First-principles data

In experiments on MgTe (phase not stated), the standard entropy is 74.5 J/(mol K) (298 K). r2SCAN+rVV10 predicts that MgTe (R-3m) has a vibrational entropy at 50 K of 13.0 J/(mol K), a vibrational entropy at 100 K of 30.6 J/(mol K), a vibrational entropy at 200 K of 57.4 J/(mol K), a vibrational entropy at 298 K of 75.6 J/(mol K), a vibrational entropy at 600 K of 109.4 J/(mol K) and a vibrational entropy at 1000 K of 134.6 J/(mol K).

r²SCAN gives LiCe4Ge4 (Pnma) an energy above hull (E_hull) of 0.0 meV atom⁻¹, an E_coh of 4.51 eV atom⁻¹, a N(E_F) of 0.40 per eV per atom, a bare electronic specific heat coefficient γ of 8.55 mJ/(mol K²) and a density ρ of 6.18 g/cm3.